Ti6C3S2 (C2/m), +2% biaxial strain in the (100) plane | HSEsol | volume 13.0 Å³ per atom
VCr3 (Immm) | HSE06 | volume 11.5 Å³ per atom
TaTi2Cr4Mo (Pmmm) | PBEsol | volume 13.5 Å³ per atom
Cu6ZnIn (P-6m2) | r2SCAN | volume 12.9 Å³ per atom